1. LaPt4Cu (space group P-6m2): r²SCAN electronic density of states N(EF) with SO coupling 0.76 per eV per atom, cohesive energy Ec including the spin-orbit interaction 5.48 eV per atom
2. Cs3 In1 P2 (space group No. 2): r2SCAN+rVV10 5p orbital population per Cs atom (occupied states) 5.9, cesium 5p band centre (filled states only, valence band top at zero) -9.68 eV, 5s orbital population per In atom (occupied states) 1.1, indium 5s band centre (filled states only, valence band top at zero) -5.63 eV, 5p orbital population per In atom (occupied states) 1.9, 3p orbital population per P atom (occupied states) 4.3
3. La2 Mg1 O6 V1 (space group No. 14): r2SCAN+U absolute value of the nuclear quadrupole coupling constant of magnesium 1.55 MHz, max. NQR freq. (Mg) 0.440 MHz, Vzz(V) 5.71 ×10²¹ V/m², EFG asymmetry parameter η at the V site 0.13, absolute value of the nuclear quadrupole coupling constant of vanadium 7.18 MHz, max. NQR freq. (V) 1.54 MHz
4. C2 N1 S3 Sc6 (space group No. 12): r²SCAN CIELAB lightness L* 65, a* coordinate in CIELAB color space -4, CIELAB yellow-blue coordinate b* 2, chroma C* 5
5. I4/mmm TiGa3 (112) on Ima2 Ca2Ga2O5 (010): r2SCAN+rVV10 with HSE06 band edges (remark: this method failed a lab check: a barrier's change between two metals on one substrate) n-type SBH 0.63 eV, p-type SBH 3.37 eV
6. O12 Se3 W1 Y2 (space group No. 2): r²SCAN ΔEf -2.11 eV per atom
7. O4 P1 Sb1 (space group No. 11), gap: G0W0: the Bethe-Salpeter equation (on r2SCAN's bands) S1 exciton binding energy (BSE) 0.868 eV, energy of the first bright exciton relative to the lowest singlet exciton 88 meV, E(first non-dark singlet) − E(S1) 88 meV, total oscillator strength of the lowest bright exciton 1.82 per nm³, polarization-maximized oscillator strength of the lowest bright excitonic transition 5.5 per nm³, singlet–triplet exchange splitting of the lowest exciton 1089.2 meV
8. BaCu6P2 (space group P4/mmm): r²SCAN ρλ product along the least favorable axis 24.6 ×10⁻¹⁶ Ω m²
9. Eu1 Ge1 Li2 S4 (space group No. 121): PBEsol magnetic moment per atom 0.88 μB per atom
10. Ba1 Cu1 Fe1 Lu1 O5 (space group No. 99): r2SCAN+SOC orbital moment μL of Cu for spins parallel to the c axis 0.065 μB, orbital moment μL of Fe for spins parallel to the c axis 0.012 μB, orbital magnetic moment of copper with spins along the a axis 0.019 μB, orbital magnetic moment of iron with spins along the a axis 0.015 μB
11. Ga1 O5 Sr1 Ta1 (space group No. 15), F-for-O substitution, 4e position (0, 0.06, 0.25), grown under conditions most conducive to this defect: r2SCAN with HSE06 band edges (remark: further charges may be stable) E_form (EF at midgap) -0.21 eV
12. Cr2 In1 Mn1 O6 (space group No. 1): r2SCAN+U and HSE06 highest longitudinal-optic (LO) polar mode frequency 724 1/cm
13. Hf1 O1 S1 (space group No. 198), interstitial Hf, at the chemical potential limit most favorable to the defect: r2SCAN with HSE06 band edges (remark: further charges may be stable) E_form (EF at midgap) 5.30 eV
14. B1 Co3 Fe1 Y1 (space group No. 191): PBEsol electrical resistivity along the a axis at 300 K 130 μΩ-cm, electrical resistivity along the c axis at 300 K 190 μΩ-cm
15. N1 Ti1 V1 (space group No. 123): PET-OMat-S (machine-learned potential) GH 88.51 GPa, E_VRH 233.0 GPa, elastic tensor component C11 308.1 GPa, elastic tensor component C12 163.1 GPa, elastic tensor component C13 137.3 GPa, elastic tensor component C33 422.2 GPa
16. C2 Ca1 O6 Sr1 (space group No. 26), Ca on the Sr site, at the chemical potential limit most favorable to the defect: r2SCAN with HSE06 band edges (remark: further charges may be stable) E_form (EF at midgap) 0.15 eV
17. C24H36CoN2O8 (space group No. 1): r2SCAN+rVV10 ΔEf -0.33 eV per atom
18. Sc2Mg2Fe (space group I4/mmm): r²SCAN Sc 3d PDOS at EF (states/eV/Sc atom) 0.54, Fe 3d PDOS at EF (states/eV/Fe atom) 1.13
19. Al4 Ir1 Pd1 Sr2 (space group No. 38): r²SCAN CIELAB lightness L* 76, a* coordinate in CIELAB color space 5, CIELAB yellow-blue coordinate b* 15, chroma C* 16
20. CrSe2 (space group P-3m1): r2SCAN+rVV10 unscreened intraband plasma energy 3.98 eV, minimum Drude plasma frequency over polarization directions 3.27 eV, lowest plasmon energy ħω_pl 20.71 eV, solar absorptance αs (opaque) 56 %, fraction of daylight transmitted by a 10-nm-thick film 46 %, width of the hyperbolic frequency range 0.00 eV
21. B4 Mn3 W1 (space group No. 6): r²SCAN density ρ 8.98 g/cm^3, energy relative to competing phases 16 meV per atom, E_coh 5.74 eV per atom, Fermi-level density of states 0.23 per eV per atom
22. Sc2 Se3 (space group No. 71), ε = +1% along [010], all other strain components zero: HSE06 calculated Eg 1.52 eV; vs experiment: unstrained Sc2 Se3 (Fddd): band gap 2.13 eV
23. InAl4Sb5 (space group Imm2), Sb on In's site: r2SCAN+rVV10 with HSE06 band edges full width at half maximum of the emission band at 300 K for electron capture at charge +1 0.19 eV
24. Cl10 N1 Rb3 Ta2 (space group No. 139): r2SCAN+rVV10 absolute value of the nuclear quadrupole coupling constant of nitrogen 2.13 MHz, max. NQR freq. (N) 1.59 MHz
25. Ag1 Cu2 O4 (space group No. 2): r²SCAN elastic tensor component C11 67.1 GPa, elastic tensor component C12 91.2 GPa, elastic tensor component C13 53.4 GPa, elastic tensor component C22 173 GPa, elastic tensor component C23 81.0 GPa, elastic tensor component C33 196 GPa
26. Ca2 Cu1 Ge4 Ir3 (space group No. 115): r²SCAN 400–700 nm absorption cross section per volume of a sphere in water in the small-particle limit 27 μm²/μm³, 700–1350 nm absorption cross section per volume of a sphere in water in the small-particle limit 4.0 μm²/μm³
27. I-42d CuAlS2 (110) on top of Fd-3m La2Zr2O7 (110): r2SCAN+rVV10 separation work 0.916 J/m^2, shortest film–substrate distance 1.75 Å, potential step due to the interface dipole 1.60 eV
28. Al2 As1 B2 P3 (space group No. 156): PBEsol compression modulus 104 GPa
29. Al1 Sc5 (space group No. 65): r²SCAN Sc 3d PDOS at EF (states/eV/Sc atom) 0.56, Al 3p PDOS at EF (states/eV/Al atom) 0.15
30. C1 Pb5 Si10 (space group No. 156), in the Sn5Si10C lattice: HSEsol N(E) within ~0.4 eV of EF 0.201 states/eV per atom
31. crystalline Hf3ZrN4 on amorphous ZrO2 with 4.5 O/nm² between them: r²SCAN (remark: a learned potential made the glass; this method failed its lab check) effective work function of the metal on the dielectric 3.763 eV
32. DyAuAl (space group Pnma): r²SCAN CIELAB lightness L* 78, a* coordinate in CIELAB color space 3, CIELAB yellow-blue coordinate b* 8, chroma C* 8